Computed values

compound	space group	theory	remark	result
amorphous Se89Si11	-	r2SCAN+rVV10	a learned potential made the glass	density 3.950 g/cm³; Young's modulus 11.928 GPa; mean coordination 2.217; mean bond length 2.335 Å; formation energy -0.072 eV/atom
TaBiSrO6	P-31c	DFT (r2SCAN)	-	field gradient Vzz (Sr) -0.42 ×10²¹ V/m²; field gradient's asymmetry (Sr) 0.00; quadrupole coupling size (Sr) 3.11 MHz; highest NQR line (Sr) 0.519 MHz; field gradient Vzz (Bi) 7.65 ×10²¹ V/m²; field gradient's asymmetry (Bi) 0.00